First-principles data

NaPrTe2 (Fd-3m), V on Pr's site by HSE06 (remark: 4f levels left out) -> (0/-) CTL above the VBM 0.67 eV, (0/-) CTL below the CBM 0.96 eV
Lu4SnC2Bi (P-6m2) by PET-OMat-S (machine-learned potential) -> lowest optical-branch frequency at the BZ center (negative for an imaginary mode) 35.36 cm^-1
ScTi₃N₄ (P6₃/mmc) by HSE06 -> atomic volume 9.7 Å³/atom
Ca₅AuGa₂ (I4/mcm) by r2SCAN -> partial DOS of Ca 3d states at EF per eV and Ca atom 0.49, partial DOS of Au 5d states at EF per eV and Au atom 0.029, partial DOS of Ga 4s states at EF per eV and Ga atom 0.016, partial DOS of Ga 4p states at EF per eV and Ga atom 0.85
FrSH (I4/m) by HSE06 -> calculated energy gap 4.32 eV
SrSnGe₂S₆ (C2/c) by r2SCAN+rVV10 -> closest Ge–S contact distance 2.16 Å, closest Sn–S contact distance 2.82 Å, closest Sr–S contact distance 2.83 Å
YRhPdAu (Pmmm) by r2SCAN -> ρλ along the worst axis 15.2 ×10⁻¹⁶ Ω m²
zinc ferrite (100)/silver aluminum sulfide (101) stack by r2SCAN+rVV10 -> ideal work of separation 1.93 J/m2, shortest film–substrate distance 1.74 Å, interface dipole potential 0.449 eV